DFT results

crystal; theory; remark; n-type Schottky barrier [eV]; p-type Schottky barrier [eV]
monolayer TiS3 on PdTe2; r2SCAN+rVV10 with HSE06 band edges; this method failed a lab check: a barrier's change between two contacts, against spectra; 0.349; 0.766
Ti on β-Ga2O3(001); r2SCAN with HSE06 band edges; this method failed its lab check; -0.03; 4.22
Pt7Cu/4H-SiC(000-1) Schottky contact; r2SCAN with HSE06 band edges; this method failed its lab check; 1.17; 1.96
ZrRh3(110) on top of CuInS2(110); r2SCAN+rVV10 with HSE06 band edges; this method failed a lab check: a barrier's change between two metals on one substrate; 0.0871; 1.10